Within HSE06 hybrid DFT, NdGaTe$_{2}$ (space group P2$_{1}$/m, no. 11) (remark: 4f levels left out) is found to have a computed band gap of 1.3 eV.
Na$_{2}$PdIBr$_{6}$ (space group P1, no. 1) was studied in HSE06 hybrid DFT, where its computed min. direct gap equals 1.46 eV.
Within HSE06 hybrid DFT, La migration by the interstitial mechanism in LiTaO3 (space group R3c) (rhombohedral, charge +3) is found to have a migration barrier within the (0 0 1) plane of 4.97 eV.
Within r2SCAN+rVV10, NiBi$_{3}$ (space group Im$\bar{3}$, no. 204) is found to have a Fermi-level DOS including spin-orbit effects of 0.64 per eV per atom.
$\mathrm{Br_{Se}}$ in B4 MgSe was studied in r2SCAN+rVV10 with HSE06 band edges, where its (+/0) CTL above the VBM equals 3.62 eV and its (+/0) CTL below the CBM equals 0.07 eV.
Within PBE0, Sr6ZrO8 (space group Fm-3m) is found to have a magnetic moment per atom of 0.0 Bohr magnetons per atom.
Within DFT (PBEsol), V$_{3}$FeN (space group Cmcm, no. 63) is found to have a compression modulus of 264 GPa.
Within HSE06 hybrid DFT, F on Se's site in MgHg2Se3 (space group Imm2) (site 2b at 0 0.5 0.27) is found to have a (+/0) CTL above the VBM of 0.97 eV and a (+/0) CTL below the CBM of 0.00 eV.
Within r2SCAN meta-GGA, Rh$_{3}$VS$_{4}$ (space group P$\bar{4}$3m, no. 215) is found to have a reflectivity at 450 nm of 46 %, a reflectivity at 550 nm of 36 %, a reflectivity at 633 nm of 47 % and a reflectivity at 650 nm of 52 %.
Within HSE06 with spin–orbit coupling, p-type conduction in MoSeS (space group P$\bar{6}$m2, no. 187) is found to have a highest power factor normalised by the relaxation time at 300 K of 7.6 ×10¹⁰ W/(m K² s), a highest power factor normalised by the relaxation time at 600 K of 18 ×10¹⁰ W/(m K² s) and a highest power factor normalised by the relaxation time at 900 K of 30 ×10¹⁰ W/(m K² s).
NiRhTeO$_{6}$ (space group P4$_{2}$nm, no. 102) was studied in r2SCAN+U, where its formation energy relative to the convex hull equals 20 meV atom⁻¹, its volumetric mass density equals 6.65 g/cm3 and its ΔE$_{f}$ with SOC equals -1.139 eV atom⁻¹.
The titanium 2p core state in ordered Hf$_{0.5}$Ti$_{0.5}$O$_{2}$ (space group P$\bar{1}$, no. 2) (reference: titanium, in space group 194) was studied in r2SCAN meta-GGA, where its E$_{B}$ referred to the valence-band maximum (VBM) equals 455.22 eV, its ΔBE equals 1.42 eV, its core-level shift in the initial-state approximation equals -0.45 eV and its BE shift due to core-hole screening equals 1.87 eV.